{"compound": "Ni₂IrPt₂", "space_group": "P2/m", "method": "DFT-r2SCAN", "cell volume (Z = 2) [Å³]": 134.2, "volume per atom [Å³]": 13.42}
{"compound": "RuCu₈", "space_group": "I4/mmm", "method": "DFT-r2SCAN", "cell volume [Å³]": 211.7, "number of atoms in the cell": 18, "volume per atom [Å³]": 11.76}
{"compound": "clinopyroxene CaFeSi₂O₆", "method": "DFT-r2SCAN", "cell volume [Å³]": 449.3, "number of atoms in the cell": 40, "volume per atom [Å³]": 11.23}
{"compound": "Rb₂AgAuCl₆", "space_group": "I4/mmm", "method": "r2SCAN+rVV10", "cell volume [Å³]": 547.4, "number of atoms in the cell": 20}
{"compound": "Ti₃Se₅Te", "space_group": "R3", "method": "r2SCAN+D3(BJ)", "cell volume (hexagonal axes) [Å³]": 616.2, "number of atoms in the cell": 27}
{"compound": "Cd₂Pb₂SSe₃", "space_group": "P3m1", "method": "PET-OMAD-S (machine-learned potential)", "cell volume [Å³]": 252.0, "number of formula units Z": 1}
{"compound": "BaCuAgSb₂", "space_group": "P4/nmm", "method": "r2SCAN+rVV10", "cell volume (Z = 2) [Å³]": 248.0}
{"compound": "kesterite-type Cu₂ZnSnS₄", "method": "DFT-HSE06", "cell volume [Å³]": 323.4, "number of atoms in the cell": 16}